| Crystal | Symmetry | Case | Functional | Result | experiment |
|---|---|---|---|---|---|
| orthorhombic Mn-Ir compound MnIr<sub>2</sub> | Cmmm | - | HSE06 | lowest zone-center optical phonon frequency (negative if imaginary) 98.14 cm^-1 | - |
| orthorhombic potassium cyanide | Pmmn | - | r2SCAN | static relative permittivity 4.4 | KCN (Fm-3m): static permittivity = 6.15 (298 K, at 2 MHz) |
| hexagonal Sc-Ga compound Sc<sub>5</sub>Ga<sub>3</sub> | P6<sub>3</sub>/mcm | - | r2SCAN | unscreened Drude plasma frequency ħω_p 1.82 eV; ħω of the lowest plasmon 14.04 eV; plasmonic quality factor −ε<sub>1</sub>/ε<sub>2</sub> at 633 nm 0.36; solar energy absorption of an opaque layer 46 %; T<sub>lum</sub> (film thickness 10 nm) 37 %; hyperbolic bandwidth 0.00 eV | - |
| rhombohedral SnSi<sub>3</sub> (tin silicide) | R-3m | (0001) biaxial strain, ε<sub>∥</sub> = +3%, ε<sub>⊥</sub> = 0 | CHGNet 0.3.0 (machine-learned potential) | lowest zone-center optical phonon frequency (negative if imaginary) 40.21 cm^-1 | - |